{"formula": "RuCuO4", "sg": "Cmmm", "xc": "r2SCAN+rVV10", "volume of the conventional unit cell (Z = 2) [Å³]": 119.6, "volume per atom [Å³]": 9.970}
{"formula": "AsTaO4", "sg": "Pnna", "xc": "DFT (PBE)", "volume of the conventional unit cell (24 atoms) [Å³]": 331.2}
{"formula": "FePtCa2N", "sg": "P4/mmm", "xc": "MACE-MPA-0 (machine-learned potential)", "volume of the conventional unit cell (Z = 1) [Å³]": 87.67}
{"formula": "ordered HfW0.5Mo1.5N3", "sg": "P3m1", "xc": "PET-MAD-S 1.6 (machine-learned potential)", "volume of the conventional unit cell (12 atoms) [Å³]": 127.5}
{"formula": "Al2GaTiSb4", "sg": "P-4m2", "xc": "DFT (r2SCAN)", "volume of the conventional unit cell [Å³]": 240.4, "number of atoms in the cell": 8}
{"formula": "Ga5ZnAg4", "sg": "C2/m", "xc": "DFT (r2SCAN)", "volume of the conventional unit cell (20 atoms) [Å³]": 353.2}
{"formula": "Ti3B4", "sg": "Immm", "xc": "r2SCAN+rVV10+SOC", "volume of the conventional unit cell [Å³]": 135.0, "number of atoms in the cell": 14}
{"formula": "InCu3", "sg": "Pm-3m", "xc": "DFT (LDA)", "volume of the conventional unit cell (Z = 1) [Å³]": 52.34}
{"formula": "CuBa2Te3", "sg": "Pnma", "xc": "DFT (r2SCAN)", "volume of the conventional unit cell [Å³]": 845.8, "number of atoms in the cell": 24}
{"formula": "MoWSe4", "sg": "P-6m2", "xc": "GFN1-xTB (tight binding)", "remark": "doubtful: it relaxed to a cell whose proportions differ from the given one's by over 8%", "volume of the conventional unit cell [Å³]": 116.1, "number of formula units Z": 1}
{"formula": "Be5HgTe6", "sg": "Cm", "xc": "DFT (r2SCAN)", "volume of the conventional unit cell [Å³]": 588.4, "number of atoms in the cell": 24}
{"formula": "NiAu3W", "sg": "C2/c", "xc": "PET-OMat-S (machine-learned potential)", "volume of the conventional unit cell [Å³]": 320.8, "number of formula units Z": 4}
{"formula": "Fe2Co5Pd3", "sg": "P3m1", "xc": "EAM (force field)", "volume of the conventional unit cell (Z = 1) [Å³]": 125.0}
{"formula": "KGeO6I", "sg": "P312", "xc": "DFT (PBEsol)", "volume of the conventional unit cell (Z = 1) [Å³]": 133.2}
{"formula": "antifluorite SnMg2", "sg": "Fm-3m", "xc": "MS2", "volume of the conventional unit cell (12 atoms) [Å³]": 309.1}
{"formula": "Be4KAs2Se2", "sg": "Amm2", "xc": "rev-vdW-DF2", "volume of the conventional unit cell (18 atoms) [Å³]": 379.1}
{"formula": "SnHfSe4", "sg": "Cm", "xc": "PET-OMat-S+D3(BJ) (machine-learned potential)", "volume of the conventional unit cell (Z = 2) [Å³]": 302.6}
{"formula": "ScLiO2", "sg": "I41/amd", "xc": "DFT (r2SCAN)", "volume of the conventional unit cell (16 atoms) [Å³]": 162.2}
{"formula": "Cd5S3Te2", "sg": "Imm2", "xc": "Stillinger-Weber (force field)", "volume of the conventional unit cell [Å³]": 563.8, "number of formula units Z": 2}
{"formula": "MgV2O4", "sg": "I41/a", "xc": "r2SCAN+U", "volume of the conventional unit cell (28 atoms) [Å³]": 299.3}
{"formula": "BaCaMg4As4", "sg": "Cmme", "xc": "SevenNet-l3i5 (machine-learned potential)", "volume of the conventional unit cell [Å³]": 1016, "number of formula units Z": 4, "volume per atom [Å³]": 25.41}
{"formula": "AlLaKF7", "sg": "P212121", "xc": "r2SCANh", "volume of the conventional unit cell [Å³]": 556.0, "number of atoms in the cell": 40}
{"formula": "CdLaKAs2", "sg": "Cmc21", "xc": "r2SCAN+rVV10", "volume of the conventional unit cell [Å³]": 569.4, "number of atoms in the cell": 20, "volume per atom [Å³]": 28.47}
{"formula": "BiMgIn", "sg": "P4/nmm", "xc": "SevenNet-0 (machine-learned potential)", "volume of the conventional unit cell (6 atoms) [Å³]": 178.5}
{"formula": "MnCd3MgO6", "sg": "R-3c", "xc": "PBE+U", "volume of the conventional unit cell (hexagonal axes) [Å³]": 848.8, "number of formula units Z": 6}
{"formula": "ZnCuMg4", "sg": "I422", "xc": "HISS", "volume of the conventional unit cell (12 atoms) [Å³]": 229.0}
{"formula": "LaIr3", "sg": "R-3m", "xc": "BLYP", "volume of the conventional unit cell (hexagonal axes) [Å³]": 715.0, "number of formula units Z": 9, "volume per atom [Å³]": 19.86}
{"formula": "ordered Zr0.5Ti0.5GeO4", "sg": "Immm", "xc": "DFT (PBEsol)", "volume of the conventional unit cell [Å³]": 252.6, "number of atoms in the cell": 24}
{"formula": "CdSe", "sg": "P63/mmc", "xc": "DFT (PBEsol)", "volume of the conventional unit cell [Å³]": 90.85, "number of formula units Z": 2}
{"formula": "BaNbO2N", "sg": "Pmc21", "xc": "hybrid DFT (HSE06)", "volume of the conventional unit cell [Å³]": 143.8, "number of atoms in the cell": 10}
{"formula": "Ag2Ba2S2Se", "sg": "C2/m", "xc": "PET-OMat-S (machine-learned potential)", "volume of the conventional unit cell [Å³]": 411.6, "number of formula units Z": 2}
{"formula": "Ni4SnSiO8", "sg": "F-43m", "xc": "rigid-ion Morse (force field)", "volume of the conventional unit cell (56 atoms) [Å³]": 590.0}